Computed values

Crystal; Symmetry; Functional; Result
SnGe2SiO8; C2/m, No. 12; DFT (PBEsol); "conventional cell volume 231.4 Å³; number of formula units Z 2"
PbVO2(SeO3)F; Pbca; vdW-DF-cx; "unit cell volume (Z = 8) 1030 Å³; volume per atom 14.31 Å³"
OsBC; P-6m2; DFT (PBE); "unit cell volume 28.34 Å³; number of formula units Z 1"
EuB3C3; Pm-3n; DFT (PBE); unit-cell volume (14 atoms) 114.4 Å³
SbAlBP3; Imm2, No. 44; r2SCAN meta-GGA; "cell volume (12 atoms) 244.4 Å³; volume per atom 20.37 Å³"
Al3TiN4; Pm-3m, No. 221; DFT (PBEsol); "unit-cell volume 69.12 Å³; number of atoms in the cell 8"
YFe4Al8; I4/mmm, No. 139; DFT (PBE); unit cell volume (26 atoms) 380.4 Å³
SnGeSe2; Pmc2_1, No. 26; rVV10; "volume of the unit cell (8 atoms) 215.5 Å³; volume per atom 26.94 Å³"
hexagonal-diamond Ge; -; r2SCAN meta-GGA; "cell volume V (4 atoms) 91.28 Å³; volume per atom 22.82 Å³"
quartz-type GeO2; -; PBE+D3; "cell volume V (9 atoms) 122.6 Å³; volume per atom 13.62 Å³"
V4Nb3; I4/mmm; r2SCAN+SOC; "conventional cell volume (14 atoms) 215.1 Å³; volume per atom 15.36 Å³"
Cr; Im-3m, No. 229; DFT (PBEsol); "volume of the conventional unit cell 22.24 Å³; number of atoms in the cell 2"
SrCaTi2O6; P4/mmm, No. 123; rigid-ion Morse (force field); "unit cell volume 117.3 Å³; number of atoms in the cell 10; volume per atom 11.73 Å³"
Y2GaAl5; Amm2; r2SCAN meta-GGA; "unit cell volume 312.3 Å³; number of formula units Z 2"
NaLaIn4I8; I-4, No. 82; r2SCAN meta-GGA; unit-cell volume (28 atoms) 1113 Å³
KAg3Se2; C2/m, No. 12; r2SCAN meta-GGA; "unit cell volume (24 atoms) 580.1 Å³; volume per atom 24.17 Å³"